{"compound": "AlB3SbAs3", "space_group": "No. 6", "method": "rMS-RPBEl", "volume [Å³ per atom]": 17.3}
{"compound": "Ca3NiP4", "space_group": "No. 71", "method": "r²SCAN", "colour CIELAB (L*)": 63, "colour CIELAB (a*)": 4, "colour CIELAB (b*)": 2, "colour CIELAB (C*)": 4}
{"compound": "TaC", "space_group": "Fm-3m", "system": "N migration by the vacancy mechanism, rock-salt, on C's site, paired with a vacancy of C", "method": "r²SCAN", "migration barrier (in all three dimensions) [eV]": 3.59, "top of the highest hop in which the guest moves [eV]": 2.55}
{"compound": "InO", "space_group": "No. 139", "method": "r²SCAN", "rms displacement along one axis at 298 K (In) [Å]": 0.087, "rms displacement along one axis at 298 K (O) [Å]": 0.095}